Calculated properties

- Ba2LaAlSe5 in Cmc21: r2SCAN+rVV10 Se 4p orbital occupancy per atom 5.0, occupied Se 4p band center relative to the valence band maximum -1.44 eV